First-principles data

Q: What does r²SCAN give for tetragonal Sn₂ZnY (P4/mmm)?
A: The Sn 5p electron count per atom (filled states) is 2.8 and the normalized first moment of the occupied Sn 5p projected density of states about EF is -3.13 eV.

Task: estimate the r²SCAN result for orthorhombic Al₆Zn₂Pd (Immm).
Answer: Pd 4d electron count per atom (filled states) 9.3, normalized first moment of the occupied Pd 4d projected density of states about EF -4.67 eV, Zn 3d electron count per atom (filled states) 9.9, normalized first moment of the occupied Zn 3d projected density of states about EF -8.20 eV, Al 3p electron count per atom (filled states) 2.3 and normalized first moment of the occupied Al 3p projected density of states about EF -3.64 eV

Q: What does r²SCAN give for cubic Sn₃Ce (Pm3̄m)?
A: The Ce 5d electron count per atom (filled states) is 2.4, the normalized first moment of the occupied Ce 5d projected density of states about EF is -3.01 eV, the Ce 4f electron count per atom (filled states) is 1.2, the normalized first moment of the occupied Ce 4f projected density of states about EF is -0.45 eV, the Sn 5s electron count per atom (filled states) is 1.5 and the normalized first moment of the occupied Sn 5s projected density of states about EF is -7.11 eV.

Task: estimate the r²SCAN+rVV10 result for triclinic C₂H₉AsN₄O₄S (P1̄).
Answer: S 3p electron count per atom (filled states) 4.4 and mean energy of the filled sulfur 3p states measured from the valence band edge -1.12 eV

Q: What does r²SCAN give for monoclinic Sc₆Ge₂Te₃S (C2/m)?
A: The Te 5s electron count per atom (filled states) is 1.7, the normalized first moment of the occupied Te 5s projected density of states about EF is -12.32 eV, the Te 5p electron count per atom (filled states) is 4.7, the normalized first moment of the occupied Te 5p projected density of states about EF is -3.92 eV, the S 3p electron count per atom (filled states) is 4.8 and the normalized first moment of the occupied S 3p projected density of states about EF is -5.34 eV.

Task: estimate the r²SCAN result for orthorhombic Al₄Ni₂LuCa (Amm2).
Answer: Lu 5d electron count per atom (filled states) 2.2, normalized first moment of the occupied Lu 5d projected density of states about EF -2.43 eV, Lu 4f electron count per atom (filled states) 14, normalized first moment of the occupied Lu 4f projected density of states about EF -4.96 eV, Ni 3d electron count per atom (filled states) 8.9 and normalized first moment of the occupied Ni 3d projected density of states about EF -2.15 eV

Q: What does r²SCAN+rVV10 give for monoclinic Bi₂SbS₄I (C2/m)?
A: The S 3p electron count per atom (filled states) is 4.6, the mean energy of the filled sulfur 3p states measured from the valence band edge is -2.98 eV, the I 5p electron count per atom (filled states) is 5.4 and the mean energy of the filled iodine 5p states measured from the valence band edge is -1.83 eV.

Task: estimate the r²SCAN result for cubic Fe₄MgP₁₂ (Im3̄).
Answer: Fe 3d electron count per atom (filled states) 7.1, normalized first moment of the occupied Fe 3d projected density of states about EF -1.65 eV, P 3p electron count per atom (filled states) 3.5 and normalized first moment of the occupied P 3p projected density of states about EF -4.06 eV

Task: estimate the r²SCAN result for tetragonal Ga₂Rh₃Ti (P4/mmm).
Answer: Ti 3d electron count per atom (filled states) 2.7, normalized first moment of the occupied Ti 3d projected density of states about EF -2.49 eV, Rh 4d electron count per atom (filled states) 8.4, normalized first moment of the occupied Rh 4d projected density of states about EF -3.07 eV, Ga 4s electron count per atom (filled states) 1.0 and normalized first moment of the occupied Ga 4s projected density of states about EF -7.95 eV

Q: What does r²SCAN+rVV10 give for triclinic TiCsSeS₂ (P1̄)?
A: The Cs 5p electron count per atom (filled states) is 6.0, the mean energy of the filled cesium 5p states measured from the valence band edge is -7.84 eV, the Ti 3d electron count per atom (filled states) is 2.6, the Se 4p electron count per atom (filled states) is 4.5, the mean energy of the filled selenium 4p states measured from the valence band edge is -1.97 eV and the S 3p electron count per atom (filled states) is 4.7.

Q: What does r²SCAN give for orthorhombic MnZr₃ (Immm)?
A: The Zr 4d electron count per atom (filled states) is 3.2, the normalized first moment of the occupied Zr 4d projected density of states about EF is -1.45 eV, the Mn 3d electron count per atom (filled states) is 5.4 and the normalized first moment of the occupied Mn 3d projected density of states about EF is -3.22 eV.

Q: What does r²SCAN+rVV10 give for orthorhombic SnSO₄ (Pnma)?
A: The O 2p electron count per atom (filled states) is 4.9 and the mean energy of the filled oxygen 2p states measured from the valence band edge is -3.71 eV.

Task: estimate the r²SCAN result for tetragonal Sn₂Ni₄Sm (I4/mcm).
Answer: Sm 5d electron count per atom (filled states) 2.3, normalized first moment of the occupied Sm 5d projected density of states about EF -2.54 eV, Ni 3d electron count per atom (filled states) 8.9, normalized first moment of the occupied Ni 3d projected density of states about EF -1.79 eV, Sn 5s electron count per atom (filled states) 1.4 and normalized first moment of the occupied Sn 5s projected density of states about EF -8.34 eV

Task: estimate the r²SCAN result for Y2Co2In (Immm).
Answer: Y 4d electron count per atom (filled states) 2.1, normalized first moment of the occupied Y 4d projected density of states about EF -1.84 eV, Co 3d electron count per atom (filled states) 7.8, normalized first moment of the occupied Co 3d projected density of states about EF -2.09 eV, In 5s electron count per atom (filled states) 1.2 and normalized first moment of the occupied In 5s projected density of states about EF -5.96 eV

Q: What does r²SCAN+U give for monoclinic NpIn₂LiBr₆ (P2₁/c)?
A: The In 5s electron count per atom (filled states) is 2.0, the mean energy of the filled indium 5s states measured from the valence band edge is -2.42 eV, the In 5p electron count per atom (filled states) is 0.8, the Np 6d electron count per atom (filled states) is 1.7, the Np 5f electron count per atom (filled states) is 4.2 and the mean energy of the filled neptunium 5f states measured from the valence band edge is -0.36 eV.

Q: What does r²SCAN give for orthorhombic Sn₂PtRh₂ (Cmc2₁)?
A: The Rh 4d electron count per atom (filled states) is 8.5, the normalized first moment of the occupied Rh 4d projected density of states about EF is -2.42 eV, the Pt 5d electron count per atom (filled states) is 9.1, the normalized first moment of the occupied Pt 5d projected density of states about EF is -3.66 eV, the Sn 5s electron count per atom (filled states) is 1.3 and the normalized first moment of the occupied Sn 5s projected density of states about EF is -8.35 eV.